Computed values

Crystal  Space group  System  Functional  50% quantile of the κL-weighted phonon frequency distribution for a 100 nm grain size [cm-1]  90% quantile of the κL-weighted phonon frequency distribution for a 100 nm grain size [cm-1]
Ca5Al2P6  Pbam  calculated at 600 K  r2SCAN  80  190
Gd4Zr3O12  P1  at 300 K  r2SCAN  58  218
α-BP3N6  -  calculated at 600 K  r2SCAN  170  398
Ca2MoF8  C2/m  calculated at 300 K  r2SCAN+U  61  258
LaInO3  P21/m  at 300 K  r2SCAN  71  211
Ca2BeSi2O7  P-421m  calculated at 300 K  r2SCAN  104  450
NaMnP  P4/nmm  calculated at 600 K  r2SCAN  78  164
MgInAlS4  I-4  calculated at 300 K  r2SCAN  53  127
K2MgRuH6  P-3m1  calculated at 300 K  r2SCAN  79  196
NiPd3S4  P42/m  calculated at 600 K  r2SCAN  68  134
ZnAl2Se2S2  C2  calculated at 300 K  r2SCAN  60  132
MgSn(AsO4)2  C2/m  calculated at 600 K  r2SCAN  88  270
CsGd2Ag3Se5  Cmcm  at 300 K  r2SCAN+rVV10  29  71
BeZnSi2P4  I-4  calculated at 300 K  r2SCAN  103  246
beta-Li5AlO4  -  calculated at 300 K  r2SCAN  129  300
CeMn(AsO4)2  I-4m2  calculated at 300 K  r2SCAN+U  74  286